First-principles data

PBEsol predicts that niobium(V) oxide (Nb2O5) (#62) has a unit cell volume of 388.8 Å³ and a number of formula units Z of 4.
r²SCAN gives CsSnIO6 (#149) a conventional cell volume of 166.0 Å³ and a number of atoms in the cell of 9.
HSE06+D3(BJ) predicts that NbW2S4Te2 (Cm) has a unit cell volume of 344.2 Å³, a number of atoms in the cell of 18 and a volume per atom of 19.12 Å³.
r²SCAN predicts that CaLaSi (#194) has a conventional cell volume (Z = 2) of 163.4 Å³ and a volume per atom of 27.24 Å³.